Simulation summary

* AsHfRh (Pnma, orthorhombic): r2SCAN meta-GGA nearest neighbours (Rh–As) 2.49 Å, nearest neighbours (Hf–As) 2.74 Å